| compound | space group | system | theory | remark | result | observed |
|---|---|---|---|---|---|---|
| In2Ga2AlN5 | C2 | (100) surface, 7.4 Å film | r2SCAN | - | surface EA 3.73 eV | - |
| Cu5V2O10 | P21/c | (001) surface, ending in Cu over 2 O, CuO and CuVO, from the bulk band edges | HSE06 | - | surface EA 4.44 eV | - |
| SrSe2F10 | C2/c | (111) surface, ending in F over half a plane of F, F (out of SeF2), half a plane of F, half a plane of F, SeF (out of SeF2), half a plane of F, Se and Sr, from the bulk band edges | HSE06 | - | surface EA 3.74 eV | - |
| BaPdWO6 | P312 | (11-20) surface, ending in O over O, from the bulk band edges | HSE06 | - | surface EA 4.61 eV | - |
| Bi2S3 | R-3m | (0001) surface, ending in S over Bi, from the bulk band edges | r2SCAN+rVV10 | - | surface EA 5.32 eV | - |
| hexagonal La2O3 (01-11) | P-3m1 | O termination above La, from the bulk band edges | HSE06 | - | surface EA 0.62 eV | La2O3 (P-3m1): surface electron affinity = 1.9 eV |
| SrZrF6 (111) | Cmme | F termination above F and ZrF, from the bulk band edges | HSE06 | - | surface EA 1.84 eV | - |
| TiTaO4 | I41md | (310) surface, ending in 2 O over TiTa, from the bulk band edges | r2SCAN+U | - | surface EA 4.10 eV | - |
| CuNb3O8 (001) | P21/c | O termination above O, from the bulk band edges | HSE06 | - | surface EA 5.57 eV | - |
| Ba2TaO5 (100) | Pnma | BaO2 termination above O, Ta and Ba, from the bulk band edges | r2SCAN | - | surface EA 4.57 eV | - |
| Cd2SeTe (110) | I-42d | film 4.4 angstroms in thickness | BLYP | - | surface EA 3.50 eV | - |
| Ge2STe | - | sheet | rMS-RPBEl | doubtful | EA 3.32 eV | - |
| AgBiW2O8 | I-4 | (112) surface, ending in O over 2 O, from the bulk band edges | r2SCAN | - | surface EA 4.22 eV | - |
| Ba3NbP3O (010) | Pnma | Ba termination above P, from the bulk band edges | HSE06 | - | surface EA 1.73 eV | - |
| CdZnO2 (010) | Cmc21 | film 12.6 angstroms in thickness | HSEsol | doubtful: this k-mesh is coarse for a metal | surface EA 4.91 eV | - |
| IrV3O9 (100) | C2/c | half a plane of Ir termination above O, from the bulk band edges | HSE06 | - | surface EA 5.62 eV | - |
| Ag2Te4O11 (010) | P-1 | 2 O termination above O, from the bulk band edges | HSE06 | - | surface EA 4.18 eV | - |
| C4H8K2N4NiO10 (11-1) | P21/c | O (out of CHON) termination above half a plane of C2O2, H2O2, KHO2N, C, CHN (out of CHON) and KHO, from the bulk band edges | HSE06 | - | surface EA 2.03 eV | - |
| Cd3HgTe4 (11-20) | P3m1 | film 11.5 angstroms in thickness | r2SCAN | - | surface EA 3.97 eV | - |
| orthorhombic CsPbBr3 (001) | - | Br termination above Cs, from the bulk band edges | HSE06 | - | surface EA 2.70 eV | - |
| monoclinic CoAs2 (100) | - | As termination above Co, from the bulk band edges | HSE06 | - | surface EA 5.08 eV | - |
| CsGdS2 (10-11) | R-3m | half a plane of Cs termination above S, from the bulk band edges | HSE06 | - | surface EA 1.56 eV | - |
| Sr2SiS4 (10-1) | P21/m | Sr termination above S, from the bulk band edges | r2SCAN | - | surface EA 1.27 eV | - |
| Sr3(BO3)2 (0001) | R-3c | BO3 termination above 3 Sr, from the bulk band edges | HSE06 | - | surface EA -0.42 eV | - |